DFT results

TiOs (Pm3̄m, #221) (on the lattice of HfOs) was studied in AM05, where its direction-averaged Drude plasma frequency equals 3.657 eV, its ρ × λ (directional average) equals 25.06 10⁻¹⁶ Ω m², its Poisson's ratio (Voigt–Reuss–Hill average) equals 0.218, its vL (polycrystal) equals 4.569 km s⁻¹, its transverse elastic wave velocity in the polycrystal equals 2.745 km s⁻¹ and its Debye temperature from elastic constants equals 354.3 K.

InSeCl (P3m1, #156) was studied in r²SCAN+rVV10, where its magnetic moment equals 0.00 μB per atom.

Within r²SCAN+rVV10, Lu2MgRh (Fm-3m) is found to have a ΔEf of -0.43 eV/atom.

MoSiC₂ (P6₃mc, #186) was studied in r2SCAN meta-GGA, where its density equals 5.283 g/cc, its mean nearest-neighbour distance equals 1.930 Å, its unit-cell parameter a equals 3.106 Å, its unit-cell edge length c equals 11.14 Å and its average distance from the Mo site to its 4 nearest neighbors equals 2.048 Å.

Within r²SCAN+U, Li3CoF5 (P21) is found to have a density of 3.48 g/cc and an energy above the convex hull of competing phases of 36 meV atom⁻¹.

LiIn₃ (I4/mmm, #139) was studied in r2SCAN meta-GGA, where its volume per atom equals 23.0 A^3/atom.

Within the RPA on formation and cohesion (on PBEsol's orbitals), NaAuO2 (Cmcm) is found to have an atomisation energy per atom within the random phase approximation (RPA) of 3.04 eV/atom and an E_f (RPA) of -0.79 eV/atom.

Within r2SCAN meta-GGA, RbMn₂AsO (I4mm, #107) is found to have a magnetic moment of 0.00 μB per atom.

Within PET-MAD-S 1.6 (machine-learned potential), Ti₂VCN₂ (I4/mmm, #139) is found to have a ΔEf of -1.52 eV/atom.

Within r²SCAN+rVV10, LiScCdP₂ (P3m1, #156) is found to have a density of 4.08 g/cc and an E_coh per atom of 3.78 eV/atom.

HfGeN₂ (R3m, #160) was studied in DFT (PBEsol) (remark: doubtful), where its ΔEf equals -0.57 eV/atom.

Within PBEsol+DMFT at 600 K with a fixed double counting, BaYCo₄P₄ (P4/mmm, #123) is found to have a share of the density of states projected onto magnetic ions at the poorer gap edge in dynamical mean-field theory (0 if there is no gap or a wide band sets it) of 0.0 %.

Within r2SCAN meta-GGA, Ag2TaNbO6 (P21/c) is found to have a magnetic moment of 0.00 μB per atom.

K₄SrU₃O₁₂ (Im3̄m, #229) was studied in r²SCAN+rVV10, where its lowest optic-mode frequency ω_opt,min equals -65 cm-1 and its highest Γ-point phonon frequency including LO–TO splitting equals 796 cm-1.

Within DFT (PBEsol), the (11-20) surface of MgZnO2 (R3m) (6.5 Å film) is found to have a VBM depth below vacuum of 5.62 eV.

Within PET-OMAD-S (machine-learned potential), Sr3Ga3SiGe2H3 (R3) is found to have a ΔEf of -0.51 eV/atom.